First-principles data

Ga6Mg4Pt7 in Im-3m, #229 by r²SCAN => CIELAB lightness 75, a* value 5, CIELAB b* (+ yellow, − blue) -2, CIELAB chroma C* 6
Co4Al13 in C2/m by r²SCAN => CIELAB lightness 77, a* value -1, CIELAB b* (+ yellow, − blue) 0.00, CIELAB chroma C* 1
Nb2RuTa in P4/mmm, #123 by r²SCAN => CIELAB lightness 81, a* value 1, CIELAB b* (+ yellow, − blue) 2, CIELAB chroma C* 2
Ir2LaSi in Cmcm, #63 by r²SCAN => CIELAB lightness 77, a* value -2, CIELAB b* (+ yellow, − blue) 2, CIELAB chroma C* 2
Ag8Cu in C2/m, #12 by r²SCAN => CIELAB lightness 96, a* value 0.00, CIELAB b* (+ yellow, − blue) 11, CIELAB chroma C* 11
delafossite CuEuO2 by r2SCAN+U => CIELAB lightness 39, a* value 2, CIELAB b* (+ yellow, − blue) -9, CIELAB chroma C* 9
ErFe4B in P6/mmm by r²SCAN => CIELAB lightness 80, a* value 1, CIELAB b* (+ yellow, − blue) 3, CIELAB chroma C* 3
rhombohedral nickel subselenide in R32, #155 by r²SCAN => CIELAB lightness 82, a* value -1, CIELAB b* (+ yellow, − blue) 7, CIELAB chroma C* 7
GaInPd2Sr in P4/nmm, #129 by r²SCAN => CIELAB lightness 87, a* value -2, CIELAB b* (+ yellow, − blue) 14, CIELAB chroma C* 15
Ir5MnRh2 in I4/mmm, #139 by r²SCAN => CIELAB lightness 89, a* value 0.00, CIELAB b* (+ yellow, − blue) 2, CIELAB chroma C* 2
MgRh3Al2 in P4/mmm by r²SCAN => CIELAB lightness 77, a* value 0.00, CIELAB b* (+ yellow, − blue) 3, CIELAB chroma C* 3
AgLa3Zn3 in Imm2, #44 by r²SCAN => CIELAB lightness 85, a* value -1, CIELAB b* (+ yellow, − blue) 5, CIELAB chroma C* 5